{"compound": "InNbO4", "space_group": "C2/m, #12", "system": "W_Nb", "method": "r2SCAN with HSE06 band edges", "remark": "further charges may be stable", "N_unpaired (q = +1)": 0.00, "N_unpaired (q = 0)": 1}